r2SCAN gives Nb$_{5}$Ga$_{13}$ (Cmmm, orthorhombic) a volume-normalized absorption cross section of a small nanosphere in water (400–700 nm) of 6.6 μm²/μm³ and a volume-normalized absorption cross section of a small nanosphere in water (700–1350 nm) of 3.5 μm²/μm³.